PBE+U predicts that BaV2O6·H2O [P212121, #19] has a theoretical lowest direct bandgap of 3.25 eV.